First-principles data

Crystal, Symmetry, Functional, Result
cubic CaSrSn2O6, #225, rigid-ion Morse (force field), conventional cell volume 528.3 Å³; number of formula units Z 4
tetragonal Tl2SbBi, #122, PET-OMAD-S (machine-learned potential), unit cell volume 611.2 Å³; number of formula units Z 4
orthorhombic Cs3NaTe4, #71, r²SCAN, unit-cell volume (16 atoms) 798.4 Å³
trigonal HfWN2, #164, SevenNet-0 (machine-learned potential), volume of the unit cell 42.64 Å³; number of atoms in the cell 4
CuNi3Al4, P4/mmm, SevenNet-0 (machine-learned potential), cell volume 99.32 Å³; number of formula units Z 1
tetragonal Pd3Pt4In, #139, r²SCAN, unit cell volume (Z = 2) 249.3 Å³
CaPb2Te3, C2/m, r²SCAN, cell volume V 824.2 Å³; number of formula units Z 4
cubic SnSi7, #215, r²SCAN, unit-cell volume 173.6 Å³; number of formula units Z 1